First-principles data

Task: estimate the r2SCAN with HSE06 band edges result for P on B's site in zinc-blende BP [F-43m] (remark: further charges may be stable).
Answer: zero phonon line (hole capture at charge +1) 1.10 eV, relaxation energy (hole capture at charge +1) 0.18 eV, mean phonon energy (hole capture at charge +1) 60 meV, lower bound on the Huang Rhys factor (hole capture at charge +1) 3.0, classical barrier to nonradiative capture (hole capture at charge +1) 1.21 eV and emission peak if radiative (hole capture at charge +1) 0.93 eV

Q: What does PET-OMAD-S (machine-learned potential) give for Al2GaN2P [Cm, no. 8]?
A: The energy of formation is -0.68 eV/atom.

Q: What does PBEsol+DMFT give for Sr2CuF8 [C2/m]?
A: The largest lasting moment of a d shell in the paramagnet is 0.866 μB, the largest instantaneous moment of a d shell is 1.278 μB and the mass enhancement of the quasiparticles is 2.728.

Task: estimate the DFT-LDA result for Fe3Ta [Pm-3m, no. 221].
Answer: volume 11.5 Å³/atom

Q: What does HSE06 hybrid DFT give for GeMoN4Na2 [I-4, no. 82]?
A: The theoretical band gap is 2.93 eV.

Task: estimate the r2SCAN meta-GGA result for CuGa2Ir [Cmme, no. 67].
Answer: nearest neighbours (Cu–Cu) 2.54 Å, nearest neighbours (Ga–Ga) 2.54 Å and nearest neighbours (Ir–Ga) 2.54 Å

Task: estimate the r2SCAN+rVV10 result for Tl4Y7UCl28 [P1].
Answer: volume 27.0 Å³/atom

Q: What does r2SCAN meta-GGA give for CaCo3Ga2 [P6/mmm, no. 191]?
A: The unscreened plasma energy of free electrons is 3.56 eV, the least unscreened plasma energy over polarisations is 3.01 eV, the lowest plasmon is 14.71 eV, the plasmonic quality −ε1/ε2 at 633 nm is 0.20, the sunlight absorbed by an opaque piece is 43 % and the daylight through a 10 nm film is 30 %.

Task: estimate the r2SCAN meta-GGA result for MgPd12Sc3 [P4/mmm, no. 123].
Answer: states at the Fermi level per eV per atom of its element (Sc 3d) 0.41 and states at the Fermi level per eV per atom of its element (Pd 4d) 0.64

Q: What does r2SCAN+rVV10 with HSE06 band edges give for Te vacancy in CsHoCdTe3 [Cmcm] (site 8f at 0 0.38 0.54, in the growth that favours it most) (remark: further charges may be stable)?
A: The formation energy with Fermi level in mid gap is 1.42 eV.

Q: What does r2SCAN meta-GGA give for LaLi2O2PrSe2 [P4mm, no. 99]?
A: The energy of formation is -2.64 eV/atom.

Q: What does r2SCAN meta-GGA give for Ba2AlPaO6 [Fm-3m]?
A: The energy above hull is 12 meV/atom, the cohesive energy is 6.59 eV/atom, the density is 7.37 g/cm³ and the formation energy with spin-orbit coupling is -3.488 eV/atom.